First-principles data

compound & space group & case & theory & remark & result \\
\hline
PdNi$_5$(11$\bar{2}$0) & P$\bar{6}$m2 & thickness t = 3.8 Å & HISS & - & calculated VBM–CBM gap 0.00 eV \\
brookite titanium dioxide & Pbca & substitutional F on the O site ($\mathrm{F_{O}}$), 8c site (0.18, 0.51, 0.35), most favorable growth conditions for this defect & r2SCAN with HSE06 band edges & further charges may be stable & defect formation energy at the valence band maximum (q = +1) -3.40 eV \\
KNaReH$_9$ & Pnma & - & r²SCAN & - & C11 41.4 GPa; C12 14.0 GPa; C13 16.6 GPa; C22 39.6 GPa; C23 15.1 GPa; C33 38.2 GPa \\
HfTe$_3$(10$\bar{1}$)/CeO$_2$(110) interface & - & - & r2SCAN+rVV10 & this method failed a lab check: work of separation & work of separation 0.594 J/m^2 \\